Compound & Symmetry & Case & Method & Remark & Result \\
\hline
Bi4Te3S3 & R3m & holes & r2SCAN+SOC & The undoped crystal's own electrons and holes change the coefficient by 10 μV/K or more up to 10¹⁹ per cm³ at 300 K, up to 10²⁰ at 600 K and up to 10²⁰ at 900 K, and the second set's often at heavier doping and lower temperature too. Those values, of which some even have their sign reversed, hang on the gap, and on giving electrons and holes the same relaxation time. r2SCAN usually makes a gap too narrow. HSE06 gives these bands a gap of 0.03 eV & thermoelectric power at 900 K and a carrier density of 1e+21 cm⁻³ 119 μV/K \\
triclinic Ba2 F8 In1 & #2 & - & r2SCAN meta-GGA & - & electron DOS effective mass 15 m_e; N$_C$ (300 K) 1.4e+21 cm⁻³; spacing of the two lowest conduction bands in the spin channel of the CBM 4.59 eV; separation between the spin-up and spin-down conduction band minima 4.64 eV; valence-band hole effective mass 6.8 m_e; m*$_{DOS}$,h 9.6 m_e \\
monoclinic K3 O6 Sr2 Ta1 & #12 & - & r2SCAN meta-GGA & - & shortest Ta–O bond length 2.03 Å; shortest Sr–O bond length 2.50 Å; shortest K–O bond length 2.66 Å \\
BaY2ZnO5 & Pnma & - & revPBE & - & ΔH$_f$ -2.7 eV per atom \\
KTl2MoCl6 & R-3m & - & r2SCAN+U+rVV10 & - & calculated bandgap energy 3.7 eV \\
tetragonal Co1 Nb1 Ru1 Sc1 & #99 & - & r2SCAN meta-GGA & - & 4d-projected electron count per Ru site in the occupied bands 7.4; E$_F$-referenced center of mass of the occupied Ru 4d partial DOS -2.71 eV \\
MgZrRhAl & F-43m & - & HSE06 hybrid DFT & - & calculated min. direct gap 1.62 eV; calculated E$_{gap}$ with SO coupling 0.92 eV \\
tetragonal Al1 Co4 Ta3 & #123 & - & rev-vdW-DF2+SOC & - & near-Fermi-level density of states (DOS, window half-width ≈ 0.2 eV) 0.679 states/eV per atom \\
monoclinic Ag2 S3 Zr1 & #12 & - & r2SCAN shifted to the HSE06 gap & - & long-wavelength refractive index 2.78; high-frequency dielectric constant 7.74; index of refraction n for 589 nm light 3.16; static electronic birefringence 0.109; refractive-index anisotropy at 589 nm 0.235; optical absorption edge at 1 μm⁻¹ (direct transitions only) 1.87 eV \\
SrSi$_x$Ge$_{1-x}$O$_3$ (x = 0.875) & #15 & random alloy & HSE06 hybrid DFT & - & calculated bandgap energy 6.2 eV \\
tetragonal B1 Cr2 & #140 & neutral vacant boron site (VB), B-rich conditions & r2SCAN meta-GGA & - & formation energy without structural relaxation 2.80 eV; ΔM$_{net}$ 0.0 μ_B \\
Fr2HoAgF6 & Fm-3m & - & HSE06 hybrid DFT & 4f levels left out & calculated min. direct gap 5.41 eV; calculated E$_{gap}$ with SO coupling 5.05 eV; calculated E$_g$^dir (with SOC) 5.32 eV \\
tetragonal Ca2 Ge1 Pt3 Si4 & #115 & - & r2SCAN meta-GGA & - & 3p-projected electron count per Si site in the occupied bands 3.0; E$_F$-referenced center of mass of the occupied Si 3p partial DOS -4.05 eV \\
Pb2Pa2Se7 & Imm2 & - & r2SCAN+rVV10 & - & ΔH$_f$ -1.2 eV per atom \\
orthorhombic Hf1 N3 Zr5 & #65 & - & r2SCAN meta-GGA & - & avg. Bader charge (Hf) 0.84 e; avg. Bader charge (Zr) 1.03 e; avg. Bader charge (N) -2.00 e \\
triclinic Ag1 F8 H2 Li1 & #2 & - & HSE06 hybrid DFT & - & calculated min. direct gap 3.48 eV; calculated E$_{gap}$ with SO coupling 3.47 eV \\
monoclinic Cs1 F2 Tl1(001) slab & #12 & 5.4 Å thick layer & HSE06 hybrid DFT & - & surface energy γ 0.1 J m-2 \\
orthorhombic Co2 Hf1 Zn1 Zr1 & #44 & uniaxially strained by +2.25% along [010], zero transverse strain & DFT (PBEsol) & - & softest optical mode frequency at q = 0 (negative if unstable) 129.5 cm^-1 \\
tetragonal Li2 Pb1 S4 Si1 & #121 & - & r2SCAN meta-GGA & - & volume per atom 20 A^3/atom \\
tetragonal PdS(121) slab & - & top layer S, then S and Pd, from the bulk band edges & r2SCAN meta-GGA & - & VBM depth below vacuum 5.9 eV \\
triclinic C$_{10}$H$_{14}$CdN$_8$O$_2$ & #2 & - & r2SCAN meta-GGA & - & non-SOC r2SCAN band gap 5.01 eV \\
monoclinic Ba2 Ni3 O8 & #12 & - & r2SCAN+SOC & - & spin-orbit-induced spin splitting in the valence band 0.00 meV; valence-band spin-splitting coefficient α 0.00 eV Å; magnitude of the conduction-band spin splitting 0.00 meV; conduction-band spin-splitting constant α 0.00 eV Å \\
hexagonal Al1 B6 Hf2 & #191 & - & r2SCAN meta-GGA & - & volume per atom 9 A^3/atom \\
PbBi2S4 & Cmcm & - & PBE0 & - & calculated smallest direct gap 2.234 eV; median optical excitation energy 4.248 eV \\